Simulation summary

Formula & Space group & Theory & Result \\
\hline
K5NpS6 & C2/m & r²SCAN+rVV10 shifted to the HSE06 gap & 589 nm refractive index along an indicatrix axis inclined at 15° to a 2.61; principal refractive index at 589 nm (axis inclined 35° to c) 2.63; refractive index at 589 nm for light polarized along b 2.63 \\
Na3Rh3SnO8 & R-3m & r²SCAN shifted to the HSE06 gap & ordinary index n_o at 589 nm (E ⊥ c) 2.34; refractive index along the c axis at 589 nm 2.01 \\